{"formula": "orthorhombic TaIrRhNi", "sg": "Pmmm", "xc": "RPA@r2SCAN", "formation energy from the elements [eV/atom]": -0.55}
{"formula": "trigonal BaGa2H", "sg": "P3m1", "xc": "r2SCAN", "formation energy from the elements [eV/atom]": -0.49}
{"formula": "Hf3TiS5Se3", "sg": "Cm", "case": "sheet, 1 layer", "xc": "r2SCAN+D3(BJ)", "remark": "doubtful: it includes the strain energy of another functional's geometry", "formation energy from the elements [eV/atom]": -1.59}
{"formula": "tetragonal HfFeBC", "sg": "P4/nmm", "xc": "r2SCAN", "formation energy from the elements [eV/atom]": -0.57}
{"formula": "tetragonal LaAu2Ge2", "sg": "I4/mmm", "xc": "HSE06, corrected for spin-orbit coupling", "formation energy from the elements [eV/atom]": -0.67}
{"formula": "tetragonal Ba3MgCd5As6", "sg": "I-4m2", "xc": "HSE06+D3", "formation energy from the elements [eV/atom]": -0.80}
{"formula": "tetragonal NaFeAs", "sg": "P4/nmm", "xc": "r2SCAN", "formation energy from the elements [eV/atom]": -0.41}
{"formula": "trigonal Ga2Al2P3Sb", "sg": "P3m1", "xc": "HSE06", "remark": "doubtful: it includes the strain energy of another functional's geometry", "formation energy from the elements [eV/atom]": -0.47}
{"formula": "antiperovskite Ca3SnO", "xc": "WC", "formation energy from the elements [eV/atom]": -1.84}
{"formula": "trigonal TiCuB", "sg": "P-3m1", "xc": "LDA", "remark": "doubtful: it includes the strain energy of another functional's geometry", "formation energy from the elements [eV/atom]": -0.45}
{"formula": "tetragonal TaRhPtZn", "sg": "I-4m2", "xc": "HSE06", "formation energy from the elements [eV/atom]": -0.79}
{"formula": "rhombohedral V11W2", "sg": "R-3m", "xc": "r2SCAN", "formation energy from the elements [eV/atom]": 0.02}
{"formula": "Rb2BiNpS4", "sg": "P2/m", "xc": "r2SCAN+rVV10", "formation energy from the elements [eV/atom]": -1.43}
{"formula": "monoclinic W2MoS6", "sg": "Cm", "xc": "optB88-vdW", "remark": "doubtful: it includes the strain energy of another functional's geometry", "formation energy from the elements [eV/atom]": -1.04}
{"formula": "orthorhombic Al3Te5", "sg": "Pnnm", "xc": "r2SCAN", "formation energy from the elements [eV/atom]": -0.49}
{"formula": "rhombohedral CdTi2C", "sg": "R-3m", "xc": "PBEsol", "formation energy from the elements [eV/atom]": -0.62}
{"formula": "tetragonal Ir2NiSn", "sg": "P4/mmm", "xc": "MACE-MPA-0 (machine-learned potential)", "formation energy from the elements [eV/atom]": -0.05}
{"formula": "orthorhombic MgZn4O5", "sg": "Immm", "xc": "BEEF-vdW", "remark": "doubtful: it includes the strain energy of another functional's geometry", "formation energy from the elements [eV/atom]": -1.61}
{"formula": "monoclinic CaFeAs2", "sg": "P2_1/m", "xc": "r2SCAN", "formation energy from the elements [eV/atom]": -0.74}
{"formula": "KCuO", "sg": "I4/mmm", "xc": "r2SCAN+U+rVV10", "formation energy from the elements [eV/atom]": -1.14}
{"formula": "tetragonal Ti2V3H", "sg": "I-4m2", "xc": "r2SCAN", "formation energy from the elements [eV/atom]": -0.09}
{"formula": "α-Ce", "sg": "Fm-3m", "xc": "r2SCAN", "formation energy from the elements [eV/atom]": 0.00}
{"formula": "tetragonal Ni5GaAs", "sg": "P4/mmm", "xc": "r2SCAN", "formation energy from the elements [eV/atom]": -0.28}
{"formula": "Co2MnNi6", "sg": "C2/m", "xc": "MACE-MPA-0 (machine-learned potential)", "formation energy from the elements [eV/atom]": -0.01}